DFT results

When Au5Sr in P6/mmm is calculated with AM05, the volume of the unit cell (Z = 1) is 126.4 Å³ and the volume per atom is 21.07 Å³.
We ran SCAN+rVV10 on PdRb2SeS in C2/m and found that its cell volume V is 547.0 Å³ and its number of atoms in the cell is 20.
When CuLuO3 in P63cm is calculated with r2SCAN+U+rVV10, the unit cell volume (Z = 6) is 347.1 Å³.
When Pb2MgS2Se in Immm is calculated with SevenNet-l3i5 (machine-learned potential), the unit-cell volume (12 atoms) is 299.1 Å³.
When Hg3Cd2Te5 in R3m is calculated with SevenNet-l3i5 (machine-learned potential), the volume of the unit cell (hexagonal axes) is 1102 Å³ and the number of formula units Z is 3.
When TlAsS2 in P21/c is calculated with DFT (r2SCAN), the cell volume V (32 atoms) is 868.2 Å³ and the volume per atom is 27.13 Å³.
We ran BLYP on Sn2Na3ClF6 in R-3c and found that its unit cell volume (hexagonal axes) is 1407 Å³ and its number of formula units Z is 6.
When ZrAgZn in P-62m is calculated with N12, the unit cell volume (9 atoms) is 162.6 Å³.
We ran PET-OMat-S (machine-learned potential) on Ru3NiRh2Al6 in Cmmm and found that its cell volume V is 320.1 Å³, its number of formula units Z is 2 and its volume per atom is 13.34 Å³.
When rhombohedral GST124 is calculated with r2SCAN+rVV10, the cell volume (hexagonal axes) is 650.2 Å³, the number of atoms in the cell is 21 and the volume per atom is 30.96 Å³.
We ran DFT (r2SCAN) on GaZn2V in P4/mmm and found that its unit cell volume (4 atoms) is 55.52 Å³.
We ran DFT (r2SCAN) on SnGa2Au2 in P63/mmc and found that its unit cell volume is 204.0 Å³, its number of atoms in the cell is 10 and its volume per atom is 20.40 Å³.
We ran DFT (r2SCAN) on Fe9Ti3Si4 in Pm-3m and found that its unit-cell volume is 177.3 Å³ and its number of formula units Z is 1.
When NaInZrF6 in P312 is calculated with HISS, the conventional cell volume is 173.8 Å³ and the number of atoms in the cell is 9.
When MoWO6 in Pm is calculated with rev-vdW-DF2, the unit cell volume is 101.8 Å³ and the number of formula units Z is 1.
When Y4RhSb in P21/m is calculated with DFT (r2SCAN), the unit cell volume (12 atoms) is 328.0 Å³.
We ran PET-OMAD-S (machine-learned potential) on SrCa2NBi in P4/mmm and found that its unit cell volume is 122.1 Å³ and its number of formula units Z is 1.
When zinc tin antimonide (ZnSnSb2) in I-42d is calculated with DFT (r2SCAN), the volume of the conventional unit cell is 505.8 Å³ and the number of formula units Z is 4.
We ran DFT (PBEsol) on AlIn3P2N2 in Pmm2 and found that its unit cell volume is 148.0 Å³ and its number of formula units Z is 1.
When CuUBa2O6 in I4/m is calculated with DFT (PBEsol), the unit-cell volume is 290.9 Å³ and the number of atoms in the cell is 20.
When W3Ta3B4 in Amm2 is calculated with DFT (r2SCAN), the cell volume V (20 atoms) is 239.6 Å³.
When RbTaCO in P4/nmm is calculated with DFT (r2SCAN), the conventional cell volume is 140.7 Å³ and the number of atoms in the cell is 8.
We ran DFT (r2SCAN) on Pd5Co3 in Cmmm and found that its volume of the conventional unit cell is 219.7 Å³, its number of atoms in the cell is 16 and its volume per atom is 13.73 Å³.
When TiTa2Mg in P4/mmm is calculated with DFT (r2SCAN), the unit cell volume (Z = 1) is 73.38 Å³.